DFT results

Q: What does r²SCAN+rVV10 give for palmierite-type barium orthovanadate?
A: The volume of the conventional unit cell (hexagonal axes) is 609.6 Å³ and the number of formula units Z is 3.

Task: estimate the PET-OMAD-S (machine-learned potential) result for Ca3LaGe8 (calcium lanthanum germanide) (P-4m2, no. 115).
Answer: volume of the conventional unit cell 275.7 Å³ and number of atoms in the cell 12